GeO2 (space group P41212) was studied in r²SCAN+rVV10, where its magnetic moment equals 0.00 μB per formula unit.